Simulation summary

compound; space group; case; functional; volume [Å³ per atom]
PbH3Cl; No. 36; at 1 GPa; rev-vdW-DF2; 16.6
Li2BaSiTe4; No. 121; -; HSE06; 31.6